DFT results

1. tetragonal bismuth oxyiodide in P4/nmm, #129, hole transport: r2SCAN+SOC Seebeck coefficient at 900 K and a carrier concentration of 1e+18 cm⁻³ 808 μV/K, Seebeck coefficient at 900 K and a carrier concentration of 1e+19 cm⁻³ 613 μV/K, Seebeck coefficient at 900 K and a carrier concentration of 1e+20 cm⁻³ 415 μV/K, Seebeck coefficient at 900 K and a carrier concentration of 1e+21 cm⁻³ 220 μV/K
2. nickel metaborate in C2/c, #15, up-down-up-down spin configuration: hybrid DFT (HSE06) calculated band gap 5.25 eV
3. CuAl in Pnma: DFT (r2SCAN) phonon energy at 50% accumulation of the 77 K electrical resistivity 12 meV
4. Ca2Zn5Ga3 in Ibam, #72: DFT (r2SCAN) modulus of rigidity 32.9 GPa, modulus of elasticity in tension 84.6 GPa, Poisson's ratio 0.29, mass density 5.48 g/cm3, bulk modulus (K) 65.5 GPa, A^U 0.27
5. BiCuPdSe3 in P212121, #19: r2SCAN shifted to the HSE06 gap calculated excess of the optical onset over the energy gap 0.22 eV, direct absorption edge (α = 10 μm⁻¹) 1.36 eV, direct absorption coefficient at 589 nm 55 per μm, theoretical maximum power conversion efficiency of a 0.5 μm thick solar cell from direct absorption 26.1 %
6. PtGeSe in Pca21, #29, at a temperature of 600 K: DFT (r2SCAN) median mean free path of heat-carrying phonons 59 nm, median velocity of the phonons responsible for heat conduction 2.5 km/s, median phonon scattering time for heat-carrying modes 21 ps
7. C20H4F10O6 in P21/c, #14, point defect V_C, 4e site (0.33, 0.7, 0.42): r2SCAN+rVV10 with HSE06 band edges acceptor level (0/1-) above E_v 3.50 eV, acceptor level (0/1-) below E_c 1.16 eV
8. V3Mo3Sb2(10-10) slab in R32, #155, t_film = 8.1 Å: hybrid DFT (HSE06) density of states within about 0.2 eV of the Fermi energy 0.467 states/eV per atom
9. CoInNbS3 in P21/m, #11: DFT (r2SCAN) compression modulus 36 GPa
10. Mg4TeSe3 in R3m, #160: r2SCAN+rVV10 modulus of rigidity 16.0 GPa, modulus of elasticity in tension 43.1 GPa, Poisson's ratio 0.35, mass density 3.45 g/cm3, bulk modulus (K) 46.9 GPa, A^U 1.2
11. Ba5MgSc2W2O15 in R-3m, #166: hybrid DFT (HSE06) enthalpy of formation -2.99 eV per atom
12. GdVO3 in Pc, #7: r2SCAN+U pressure derivative of the band gap -29.8 meV/GPa, calculated hydrostatic deformation potential of the gap (dE_g/dlnV) 3.96 eV, calculated slope of the minimum direct gap vs. ln(V/V_0) 4.00 eV, normalized volume derivative of the magnetic moment, (V/M)(dM/dV) 0.12, bulk modulus (K) 133 GPa
13. orthorhombic GeS2 in Fdd2, S vacancy, site 16b at 0.06 0.37 0.82, in the growth that favours it most: r2SCAN+rVV10 with HSE06 band edges ΔH_f (E_F = E_VBM + E_g/2) 0.95 eV
14. amorphous As26Ge15Te59: a learned potential ρ 5.241 g/cm3, atom density 29.871 atoms/nm³, average number of nearest neighbors per atom 2.667
15. AgCuHg2F8 in P-1, #2: DFT (r2SCAN) m_h* (12° from c) 3.4 m₀, m_h* (12° from a*) 10 m₀, hole effective mass at 4° from the b axis 48 m₀
16. MgCd4Hg3S8 in P3m1, #156: DFT (r2SCAN) lattice parameter a 4.158 Å, unit-cell edge length c 27.03 Å, mass density 5.465 g/cm3, avg. NN distance r_NN 2.533 Å
17. C8H8Cl2O6 in P21/c, #14: r2SCAN+SOC valence-band spin splitting 0.00 meV, valence-band spin-splitting coefficient α 0.00 eV Å, spin-splitting energy ΔE (CB) 0.00 meV, spin-splitting parameter α of the conduction band 0.00 eV Å
18. omega-titanium, ε_[0001] = +0.75%, uniaxial: DFT (PBEsol) wavenumber of the lowest-lying optical phonon at the Brillouin zone centre (negative if imaginary) 134.2 cm-1
19. CuZnRhO4 in Imma: DFT (r2SCAN) √⟨u²⟩ per Cartesian component for Cu at 298 K 0.064 Å, √⟨u²⟩ per Cartesian component for Zn at 298 K 0.075 Å, √⟨u²⟩ per Cartesian component for Rh at 298 K 0.055 Å, √⟨u²⟩ per Cartesian component for O at 298 K 0.073 Å
20. Cd4BeTe5 in I-4, #82: r2SCAN+rVV10 compression modulus 46 GPa
21. Fe2PdB2 in P4/mbm, #127: WC density of states within about 0.4 eV of the Fermi energy 0.716 states/eV per atom, spin polarization P close to the Fermi level -29.50 %, largest atomic spin magnetic moment 1.998 Bohr magnetons
22. SmOF in R-3m, interstitial F, in the growth that favours it most: r2SCAN with HSE06 band edges ΔH_f (E_F = E_VBM + E_g/2) 0.14 eV
23. Sc2CoNi2 in Immm, #71: DFT (r2SCAN) magnitude of the Co quadrupole coupling constant 22.5 MHz, position of the highest-frequency peak in the cobalt NQR spectrum 4.56 MHz, nickel electric field gradient (V_zz) -3.85 ×10²¹ V/m², η_Q(Ni) 0.86, magnitude of the Ni quadrupole coupling constant 15.1 MHz, position of the highest-frequency peak in the nickel NQR spectrum 8.41 MHz
24. MgLa2Hg3 in P4/mmm, #123: PET-OMAD-S (machine-learned potential) wavenumber of the lowest-lying optical phonon at the Brillouin zone centre (negative if imaginary) 40.10 cm-1
25. Hf2Pd2Cu2InAl in P-4m2, #115: DFT (r2SCAN) interband imaginary permittivity ε″ at 0.5 eV 18, interband imaginary permittivity ε″ at 0.75 eV 21, interband imaginary permittivity ε″ at 1 eV 31, interband imaginary permittivity ε″ at 1.25 eV 31, interband imaginary permittivity ε″ at 1.5 eV 26, interband imaginary permittivity ε″ at 2 eV 13
26. rock-salt hafnium carbide in Fm-3m, #225: hybrid DFT (HSE06) enthalpy of formation -1.03 eV per atom; vs experiment: formation enthalpy -230.3 kJ/mol (B1, 298 K)
27. wurtzite-derived orthorhombic zinc tin nitride in Pna21, #33: Boltzmann equation in r2SCAN+rVV10 fraction of the phonon thermal conductivity carried by interband tunneling at 300 K (r2SCAN BTE) 0.50 %, lattice thermal conductivity anisotropy ratio κ_max/κ_min at 300 K (BTE, r2SCAN) 1.04, κ_lat along the lowest-conductivity axis (T = 300 K, BTE, r²SCAN) 46.71 W m⁻¹ K⁻¹, mean relative spectral width of the phonon modes at 300 K from Boltzmann transport theory at the r²SCAN level 0.38 %, isotropic average of the lattice thermal conductivity tensor at 300 K (Boltzmann transport, r2SCAN meta-GGA) 47.49 W m⁻¹ K⁻¹
28. 4H-silicon carbide, Ga_Si-P_C associate: hybrid DFT (HSE06) binding energy E_b (p-type limit, E_F = E_v, > 0 is attractive) 0.32 eV, binding energy E_b (E_F = E_v + E_g/2, > 0 is attractive) 0.55 eV, binding energy E_b (n-type limit, E_F = E_c, > 0 is attractive) 0.55 eV, binding energy E_b (neutral pair from neutral constituents, > 0 is attractive) 3.46 eV
29. SrSnV2O8 in P-3m1, #164: CAM-B3LYP+SOC calculated smallest direct gap 8.163 eV
30. K4InNp3Se8 in R-3m, #166: r2SCAN+rVV10 total magnetic moment per atom 0.75 μ_B/atom
31. MoPd4Pt in P2/m: DFT (r2SCAN) average interband ε₂ between 800 and 2500 nm 74
32. thiospinel Co2MnS4: DFT (r2SCAN) average net Bader charge per Co atom 0.82 e, average net Bader charge per Mn atom 1.19 e, average net Bader charge per S atom -0.71 e